First-principles data

LAK gives tetragonal NbIr (P4/mmm, #123) an E_form of -0.63 eV per atom.
r2SCAN meta-GGA gives orthorhombic Zr3NiO (Cmcm, #63) an E_form of -1.40 eV per atom.
r2SCAN meta-GGA predicts that hexagonal MnCoP (P-62m, #189) has an E_form of -0.63 eV per atom.
revPBE+D3 predicts that antifluorite Rb2O has an E_form of -0.98 eV per atom. Measurements on Rb2O (Fm-3m) find a formation enthalpy of -78.9 kcal/mol, or -1.14 eV/atom (marked doubtful in source).
GGA-PBEsol predicts that Ba2ZrSnS6 (Pmn21) has an E_form of -1.49 eV per atom.
r2SCAN meta-GGA predicts that tetragonal LaScCu2 (P4/mmm, #123) has an E_form of -0.17 eV per atom.
r2SCAN+D3(BJ) gives monoclinic BiSbTe2Br2 (Pm, #6) an E_form of -0.57 eV per atom.
r2SCAN meta-GGA predicts that triclinic V2AgO6 (P-1, #2) (remark: doubtful: it includes the strain energy of another functional's geometry) has an E_form of -2.00 eV per atom.
r2SCAN+rVV10 predicts that rhombohedral TiS2 (R-3m, #166) has an E_form of -1.50 eV per atom. When TiS2 (P-3m1) is measured, the formation enthalpy is -407.1 kJ/mol (298 K).
r2SCAN meta-GGA predicts that monoclinic Cs2NiIClBr2 (Pm, #6) has an E_form of -1.44 eV per atom.
r2SCAN meta-GGA predicts that half-Heusler TiRhSb (F-43m, #216) has an E_form of -0.94 eV per atom.
r2SCAN+rVV10 predicts that K2TeCl4 (I4/mmm) has an E_form of -1.58 eV per atom.
r2SCAN meta-GGA predicts that triclinic AlI3Cl6 (P-1, #2) has an E_form of -0.83 eV per atom.
r2SCAN meta-GGA predicts that monoclinic KBi(NO3)Cl3 (P21/c, #14) has an E_form of -1.13 eV per atom.
r2SCAN+rVV10 predicts that Hg2CrTa2Se6 (C2/m) has an E_form of -0.65 eV per atom.
r2SCAN+rVV10 gives FrLi3I4 (Pm) an E_form of -1.45 eV per atom.
PET-OMat (a learned potential that was trained on PBE), at its own relaxed structure and not DFT's predicts that tetragonal Rh2TiSn (I4/mmm, #139) has an E_form of -0.72 eV per atom.
TM predicts that Re2N (P63/mmc) has an E_form of -0.03 eV per atom. In the lab, Re2N (phase not stated) shows a formation enthalpy of 1 kcal/mol (298 K).
OFR2 predicts that orthorhombic AuAg2In (Pmmm, #47) has an E_form of -0.11 eV per atom.
r2SCAN meta-GGA predicts that monoclinic Ba3Ga2N4 (C2/c, #15) has an E_form of -0.65 eV per atom.
GGA-PBEsol gives rhombohedral Co3NiCu3 (R3m, #160) an E_form of 0.09 eV per atom.
r2SCAN+SOC gives monoclinic ordered PtGeTe0.5S0.5 (P21, #4) an E_form of -0.49 eV per atom.
r2SCAN+SOC gives orthorhombic Hf3Ti2In (Cmmm, #65) (remark: doubtful: it includes the strain energy of another functional's geometry) an E_form of -0.09 eV per atom.
r2SCAN meta-GGA predicts that Ba2RhO4 (I4/mmm) has an E_form of -2.15 eV per atom.
r2SCAN+D3(BJ)-ATM predicts that monoclinic Ca2O5I (C2, #5) has an E_form of -1.90 eV per atom.
BEEF-vdW predicts that Pb2GeO4 (Fddd) has an E_form of -1.47 eV per atom.
DFT-LDA gives monoclinic Sn2S3 (C2/m, #12) an E_form of -0.55 eV per atom. In experiments on Sn2S3 (Pnma), the formation enthalpy is -263.59 kJ/mol, or -0.54639 eV/atom (298 K).
r2SCAN+U gives monoclinic Mn3(AsO4)2 (P21/c, #14) an E_form of -1.82 eV per atom. As measured, Mn3(AsO4)2 (phase not stated) has a formation enthalpy of -2366.3 kJ/mol (single crystal, 298.15 K).
r2SCAN+rVV10 gives TlBiSb (Imm2) an E_form of 0.03 eV per atom.
SCAN+rVV10 gives tetragonal CsLiMgTe2 (I-4m2, #119) an E_form of -1.22 eV per atom.
r2SCAN+rVV10 predicts that Rb2SiTe2S (P-1) has an E_form of -0.97 eV per atom.
r2SCAN meta-GGA predicts that rhombohedral CoPd (R-3m, #166) has an E_form of 0.11 eV per atom.